Calculations on the 151Eu Mössbauer effect in EuO4Se (Cmcm) with r²SCAN yield an isomer shift against EuF3 (Eu) of -13.8 mm/s, a quadrupole coupling (Eu) of -25.82 mm/s, a field gradient Vzz (Eu) of -20.5 ×10²¹ V/m² and a field gradient's asymmetry (Eu) of 0.04. With r²SCAN, we obtain for Au4GaZn2 (Cmcm) a unscreened plasma energy of free electrons of 7.65 eV, a least unscreened plasma energy over polarisations of 6.11 eV, a lowest plasmon of 11.57 eV, a plasmonic quality −ε1/ε2 at 633 nm of 1.0, a sunlight absorbed by an opaque piece of 22 % and a daylight through a 10 nm film of 21 %. With r²SCAN, we obtain for iron trialuminide (P4_2/mnm) (T = 300 K) a lattice thermal conductivity within one 100 nm grain (a) of 6.0 W/(m K), a lattice thermal conductivity within one 100 nm grain (b) of 6.0 W/(m K) and a lattice thermal conductivity within one 100 nm grain (c) of 4.7 W/(m K). Calculations on Ag2Au3Ge (P21/m) with r²SCAN yield a states at the Fermi level per eV per atom of its element (Ag 4d) of 0.046, a states at the Fermi level per eV per atom of its element (Au 5d) of 0.072, a states at the Fermi level per eV per atom of its element (Ge 4s) of 0.062 and a states at the Fermi level per eV per atom of its element (Ge 4p) of 0.42. With r²SCAN, we obtain for Zn2In2Ga (P4/mbm) a formation energy of 0.11 eV per atom. With PBEsol, we obtain for BiBrCa2 (R-3m) a volume of 31.7 Å³ per atom. With HSE06, we obtain for Mg5Ni3O8 (R-3m) a sizes of the largest moments within atomic spheres (Ni) of 1.71 μB and a sizes of the largest moments within atomic spheres (O) of 0.13 μB. Calculations on a largely disordered PtZr/a-ZrO2 gate stack, interfacial oxygen 7 nm⁻² with r2SCAN with HSE06 band edges (remark: a learned potential made the glass; doubtful) yield a hole barrier of 4.116 eV. Calculations on positive charge carriers (holes) in CaS2O3·6H2O (P-1) with HSE06 with spin–orbit coupling (remark: The holes are so heavy that they may hop rather than move in bands, which the calculation assumes) yield a Seebeck coefficient at 300 K (doping 1e+18 per cm³) of 790 μV/K, a Seebeck coefficient at 300 K (doping 1e+19 per cm³) of 592 μV/K, a Seebeck coefficient at 300 K (doping 1e+20 per cm³) of 393 μV/K and a Seebeck coefficient at 300 K (doping 1e+21 per cm³) of 191 μV/K. With PET-OMat-S (machine-learned potential), we obtain for OPdRb2Se (Imm2) (sheared by +1.8% between the [010] and [001] axes) a lowest optical phonon at the zone centre (negative if imaginary) of 44.73 cm⁻¹. Calculations on Br8Cs6Mg (Fm-3m) with HSE06 yield a calculated least direct gap of 4.98 eV, a calculated band gap with spin-orbit coupling of 4.76 eV and a calculated least direct gap with spin-orbit coupling of 4.81 eV. Calculations on Zr solute in Ta at 700 K with r²SCAN yield a free energy of segregation to grain boundaries of -0.641 eV, a segregation energy at the deepest site of -0.821 eV and a volume added per dissolved atom of 3.974 Å³. With r2SCAN+rVV10, we obtain for amorphous Zn30Ga29In22Zr19 oxide (remark: a learned potential made the glass; this method failed its lab check; its conductivities tend to be low) a Allen-Feldman thermal conductivity (600 K) of 0.949 W/(m K). Calculations on Al2GeO7Sr2 (P2_1) with r²SCAN yield a rms displacement along one axis at 298 K (Sr) of 0.086 Å, a rms displacement along one axis at 298 K (Al) of 0.070 Å, a rms displacement along one axis at 298 K (Ge) of 0.068 Å and a rms displacement along one axis at 298 K (O) of 0.090 Å. With r2SCAN with HSE06 band edges, we obtain for interstitial Mg in corundum-type Mg4Ta2O9 (P-3c1) (in the growth that favours it most) (remark: further charges may be stable) a formation energy with Fermi level in mid gap of -0.66 eV. Calculations on the (100) surface of Mg8Ga (I4/mmm) (ending in 2 Mg over Mg) with r²SCAN yield a work function of 3.64 eV. With r²SCAN, we obtain for Ag5CuMg2 (Pbam) a width of hyperbolic range of 0.00 eV and a mean interband ε2 from 800 to 2500 nm of 4.0. Calculations on the (100) surface of InAlN2 (Pna21) (ending in InN over Al) with r²SCAN yield a surface energy of 1.85 J/m². Calculations on Cu2HgS2Se2Si (C2) with r²SCAN yield a formation energy of -0.42 eV per atom. Calculations on NpO4Sr2 (Pbam) with r2SCAN shifted to the HSE06 gap yield a refractive index at 589 nm (along a) of 1.91, a refractive index at 589 nm (along b) of 1.94 and a refractive index at 589 nm (along c) of 2.08. With r²SCAN, we obtain for Ca3SeO6 (P21/c) a volume of 12.1 Å³ per atom. Calculations on the (0001) surface of Pt3In2 (P63/mmc) with the study of adsorption in HSE06 (starting from r2SCAN's structures) yield an adsorption energy of H by HSE06 of -0.69 eV, an adsorption energy of CO by HSE06 of -1.123 eV and an adsorption energy of H less that of CO by HSE06 of 0.44 eV. With HSE06, we obtain for Na3S6SmY2 (C2/m) (remark: 4f levels left out) a calculated band gap of 3.21 eV. With PBEsol, we obtain for CoGa3Ni2 (P4/mmm) (pressurized to 8 GPa) a density of states within about 0.2 eV of the Fermi level of 0.527 states/eV per atom. With r²SCAN, we obtain for a neutral tantalum vacancy (VTa) in monoclinic lanthanum tantalate (P2_1/c) (tantalum chemical potential at its upper limit) a unrelaxed formation energy of 20.15 eV and a change of net moment of 1 μB. Calculations on ordered Cd0.5Zn0.5O (Pna2_1) with r²SCAN yield an energy above hull of 41 meV/atom, a cohesive energy of 3.46 eV/atom and a density of 6.29 g/cm³. With r²SCAN, we obtain for Al2BInN4 (P-42m) (+2.4% strain applied along the [001] axis) a calculated band gap of 2.60 eV. Calculations on As2BaLaPd2 (P-3m1) with AM05 yield a density of states within about 0.4 eV of the Fermi level of 0.379 states/eV per atom. Calculations on Cu2GeHgSe2Te2 (Fmm2) ((010) plane strained biaxially by +0.8%) with PET-OMAD-S (machine-learned potential) (remark: without LO-TO splitting) yield a highest zone-center phonon of 230 cm⁻¹. Calculations on oxygen incorporated on the nitrogen sublattice (ON) in Ca4N2Pd (Cmcm) (at the chemical potential limit most favorable to the defect) with r2SCAN with HSE06 band edges (remark: further charges may be stable) yield a formation energy with Fermi level at valence band top (charge +1) of -0.32 eV. Calculations on Ni3PdY4 (Pmm2) with r²SCAN yield a reflectance (450 nm) of 53 %, a reflectance (550 nm) of 55 %, a reflectance (633 nm) of 55 % and a reflectance (650 nm) of 56 %. With PBEsol+D3, we obtain for AlN (Fm-3m) (-3% biaxial strain in the (110) plane) an energy relative to the unstrained cell of 34.60 meV/atom and a mean in-plane stress, positive in tension of -23.81 GPa.